DFT results

r2SCAN run on MoTaTi₂ (F4̄3m) finished: density = 9.18 g/cm³
r2SCAN run on RhRuTaGe (I4̄m2) finished: mean Bader basin volume (Ta) = 12.6 Å³, mean Bader basin volume (Ru) = 16.2 Å³, mean Bader basin volume (Rh) = 16.0 Å³, mean Bader basin volume (Ge) = 14.0 Å³